Crystal & Symmetry & Method & Result & measured \\
\hline
EuGeBr4 & C2 & r²SCAN+rVV10 & electron effective mass 0.70 m₀ & - \\
Be1 Cl5 Rb1 Sn1 & C2/c & r²SCAN+rVV10 & volume per atom 28.5 A^3/atom & - \\
Al1 La1 & Pm-3m & r2SCAN meta-GGA & mass per unit volume 4.97 g cm⁻³; formation energy with respect to competing phases 85 meV/atom; energy of cohesion 4.14 eV/atom; N(E$_F$) 0.27 per eV per atom & Al1 La1 (Cmcm): density 5.145 g/cm³ (X-ray density) \\
F8 La2 Sn1 & C2/m & r2SCAN meta-GGA & modulus of rigidity (G) 31.5 GPa; E 82.8 GPa; transverse contraction ratio 0.31; mass per unit volume 5.79 g cm⁻³; inverse volume compressibility 59.4 GPa; universal anisotropy 2.1 & - \\